When the (110) surface of HgCdAs2P2 (space group P41) is calculated with DFT-r2SCAN (remark: may be polar), the surface energy is 0.56 J/m².

We ran DFT-r2SCAN on the Ti2NbZn(110) surface (space group F-43m) and found that its surface energy is 1.64 J/m².

When the PbGe3O8(100) surface (space group Cmmm) is calculated with DFT-r2SCAN, the surface energy is 0.89 J/m².

We ran r2SCAN+rVV10 on the SrZnSnSe4(110) surface (space group Fdd2) and found that its surface energy is 0.39 J/m².